DFT results

compound; space group; case; method; MLIP-BTE ⟨κ_l⟩ at 300 K with one element assigned a different mass [W/m·K]; lattice thermal conductivity along the most conductive direction at 300 K from the Boltzmann transport equation (machine-learned potential, atomic mass of one element changed) [W/m·K]; smallest principal value of the MLIP-based BTE lattice thermal conductivity tensor at 300 K with the mass of one element artificially altered [W/m·K]; lattice thermal conductivity anisotropy ratio κ_max/κ_min at 300 K (BTE, machine-learned potential, one element's mass changed); isotopically pure κ_lat at 300 K (orientational average, phonon BTE, machine-learned force field, mass substitution on one element) [W/m·K]; average phonon linewidth-to-frequency ratio at 300 K from the Boltzmann transport equation using a machine-learned potential with the mass of one element altered [%]
Mg2SeS; P-4m2; temperature: 300, mass of: Mg, mass: 45.0; Boltzmann equation in PET-MAD, on a structure that the potential relaxed and DFT didn't, with Mg's mass set to 45; 17.38; 18.46; 15.21; 1.21; 18.55; 0.76